Task: estimate the HSE06+SOC result for monoclinic Ag4 K2 S3 (space group C2/m, No. 12).
Answer: intrinsic carrier concentration ni at T = 600 K 7e+15 cm^-3 and intrinsic carrier concentration ni at T = 900 K 2.4e+17 cm^-3

Q: What does r2SCAN+SOC give for tetragonal Be1 P2 (space group P4₁2₁2, No. 92)?
A: The intrinsic carrier concentration ni at T = 900 K is 1.5e+16 cm^-3.

Task: estimate the r2SCAN+SOC result for monoclinic Cu2 K2 S4 Th1 (space group C2/m, No. 12) (remark: The undoped crystal's own electrons and holes change the coefficient by 10 μV/K or more up to 10¹⁸ per cm³ at 900 K, and the second set's often at heavier doping and lower temperature too. Those values hang on the gap, and on giving electrons and holes the same relaxation time. r2SCAN usually makes a gap too narrow. HSE06 gives these bands a gap of 1.95 eV).
Answer: intrinsic carrier concentration ni at T = 600 K 9.5e+14 cm^-3 and intrinsic carrier concentration ni at T = 900 K 1e+17 cm^-3

Q: What does r2SCAN+SOC give for tetragonal Bi1 Co2 Ga1 Nb2 (space group I4̄2d, No. 122) (remark: The undoped crystal's own electrons and holes change the coefficient by 10 μV/K or more up to 10¹⁹ per cm³ at 900 K, and the second set's often at heavier doping and lower temperature too. Those values hang on the gap, and on giving electrons and holes the same relaxation time. HSE06 gives these bands a gap of 1.25 eV)?
A: The intrinsic carrier concentration ni at T = 600 K is 1.2e+16 cm^-3 and the intrinsic carrier concentration ni at T = 900 K is 1e+18 cm^-3.

Task: estimate the HSE06+SOC result for In2AlAsSe3 (space group Cm).
Answer: intrinsic carrier concentration ni at T = 900 K 9.3e+15 cm^-3

Task: estimate the r2SCAN+SOC result for monoclinic Ba1 Cu1 P3 Si2 (space group P2₁/m, No. 11) (remark: The undoped crystal's own electrons and holes change the coefficient by 10 μV/K or more up to 10¹⁸ per cm³ at 900 K, and the second set's often at heavier doping and lower temperature too. Those values hang on the gap, and on giving electrons and holes the same relaxation time. r2SCAN usually makes a gap too narrow. HSE06 gives these bands a gap of 1.13 eV).
Answer: intrinsic carrier concentration ni at T = 600 K 2.3e+16 cm^-3 and intrinsic carrier concentration ni at T = 900 K 5.4e+17 cm^-3

Q: What does r2SCAN+SOC give for monoclinic La4 N2 S1 Te2 (space group C2/m, No. 12) (remark: The undoped crystal's own electrons and holes change the coefficient by 10 μV/K or more up to 10¹⁹ per cm³ at 900 K, and the second set's often at heavier doping and lower temperature too. Those values hang on the gap, and on giving electrons and holes the same relaxation time. r2SCAN usually makes a gap too narrow. HSE06 gives these bands a gap of 1.10 eV)?
A: The intrinsic carrier concentration ni at T = 600 K is 5.1e+16 cm^-3 and the intrinsic carrier concentration ni at T = 900 K is 1.3e+18 cm^-3.

Task: estimate the HSE06+SOC result for SbAsS3 (space group Pnma).
Answer: intrinsic carrier concentration ni at T = 900 K 1.8e+15 cm^-3

Q: What does HSE06+SOC give for Zr2N2Se (space group P63/mmc)?
A: The intrinsic carrier concentration ni at T = 600 K is 7.6e+14 cm^-3 and the intrinsic carrier concentration ni at T = 900 K is 6e+16 cm^-3.

Q: What does r2SCAN+SOC give for orthorhombic Ge1 N5 Nb1 Y2 (space group Cmc2₁, No. 36) (remark: The undoped crystal's own electrons and holes change the coefficient by 10 μV/K or more up to 10¹⁸ per cm³ at 600 K and up to 10¹⁹ at 900 K, and the second set's often at heavier doping and lower temperature too. Those values, of which some even have their sign reversed, hang on the gap, and on giving electrons and holes the same relaxation time. r2SCAN usually makes a gap too narrow. HSE06 gives these bands a gap of 1.09 eV)?
A: The intrinsic carrier concentration ni at T = 300 K is 1.6e+14 cm^-3, the intrinsic carrier concentration ni at T = 600 K is 1.7e+17 cm^-3 and the intrinsic carrier concentration ni at T = 900 K is 2.5e+18 cm^-3.

Q: What does r2SCAN+SOC give for cubic Au1 Ba1 Sb1 Sr1 (space group F4̄3m, No. 216) (remark: The undoped crystal's own electrons and holes change the coefficient by 10 μV/K or more up to 10¹⁹ per cm³ at 900 K, and the second set's often at heavier doping and lower temperature too. Those values hang on the gap, and on giving electrons and holes the same relaxation time. r2SCAN usually makes a gap too narrow. HSE06 gives these bands a gap of 0.85 eV)?
A: The intrinsic carrier concentration ni at T = 600 K is 4.8e+16 cm^-3 and the intrinsic carrier concentration ni at T = 900 K is 1.4e+18 cm^-3.

Task: estimate the HSE06+SOC result for InSe2 (space group C2/m).
Answer: intrinsic carrier concentration ni at T = 600 K 6.6e+15 cm^-3 and intrinsic carrier concentration ni at T = 900 K 2.4e+17 cm^-3

Q: What does HSE06+SOC give for cubic Rh1 Sb1 Se1 (space group P2₁3, No. 198)?
A: The intrinsic carrier concentration ni at T = 600 K is 3.5e+15 cm^-3 and the intrinsic carrier concentration ni at T = 900 K is 2.8e+17 cm^-3.